Calculated properties

Ag4LaBa3 (P4/mmm, #123) by r2SCAN meta-GGA -> volume of the unit cell (8 atoms) 258.0 Å³, volume per atom 32.25 Å³
AgYTe2 (P3m1) by r2SCAN meta-GGA -> volume of the conventional unit cell 127.7 Å³, number of formula units Z 1
Sn4Sr4As3P (Cm, #8) by DFT (PBEsol) -> unit-cell volume 668.3 Å³, number of formula units Z 2, volume per atom 27.85 Å³
HfTi3Nb (P-1) by r2SCAN meta-GGA -> cell volume V 184.6 Å³, number of formula units Z 2, volume per atom 18.46 Å³
HfNiCuAl (F-43m) by r2SCAN meta-GGA -> unit cell volume 226.7 Å³, number of formula units Z 4, volume per atom 14.17 Å³
Pt4Fe5 (I4/mmm, #139) by r2SCAN meta-GGA -> unit cell volume (Z = 2) 248.2 Å³, volume per atom 13.79 Å³
HgCu2SiSTe2Se (Cm, #8) by PET-OMat-S (machine-learned potential) -> cell volume 401.1 Å³, number of formula units Z 2
BiInS2 (Pmc21) by r2SCAN+rVV10 -> cell volume V (Z = 2) 203.4 Å³, volume per atom 25.42 Å³
GaInScN3 (Cm, #8) by DFT (PBEsol) -> unit cell volume (Z = 4) 325.8 Å³
Al3BAs4 (Cm) by PET-OMat-S (machine-learned potential) -> cell volume 337.0 Å³, number of atoms in the cell 16
GaKS3 (Cmc21, #36) by DFT (PBEsol) -> conventional cell volume (Z = 4) 489.3 Å³
Ni2YSi2 (I4/mmm, #139) by OFR2 -> unit cell volume 146.2 Å³, number of formula units Z 2
Ca2MgWO6 (R-3) by r2SCAN meta-GGA -> conventional cell volume (hexagonal axes) 348.6 Å³, number of formula units Z 3
Ac2AlN3 (Cmce) by r2SCAN meta-GGA -> volume of the unit cell (Z = 8) 813.1 Å³
Mn2CuTe4 (Fd-3m, #227) by r2SCAN meta-GGA -> volume of the unit cell (Z = 8) 1444 Å³
NiLiP (Pnma, #62) by r2SCAN meta-GGA -> unit cell volume (Z = 4) 147.1 Å³
Ti3Sb (Pm-3n, #223) by DFT (PBEsol) -> conventional cell volume 136.9 Å³, number of atoms in the cell 8, volume per atom 17.11 Å³
phenakite-type Be2GeO4 by r2SCAN meta-GGA -> cell volume (hexagonal axes) 1188 Å³, number of formula units Z 18
silver (Ag) by DFT (PBEsol) -> unit cell volume 66.58 Å³, number of atoms in the cell 4, volume per atom 16.65 Å³
In2Y4O (I4/mmm, #139) by HSE12 -> cell volume V (Z = 2) 352.4 Å³
CdZnSe2 (P-4m2, #115) by PET-OMAD-S+D3(BJ) (machine-learned potential) -> cell volume 97.33 Å³, number of formula units Z 1
CuGaMo2O8 (C2/c) by r2SCAN meta-GGA -> unit cell volume (Z = 4) 508.8 Å³
Ca2RbKAsSb (P4mm, #99) by PET-OMAD-S (machine-learned potential) -> cell volume (6 atoms) 216.4 Å³
Cd2MgTe3 (P3m1, #156) by DFT (PBE) -> cell volume V (Z = 1) 212.1 Å³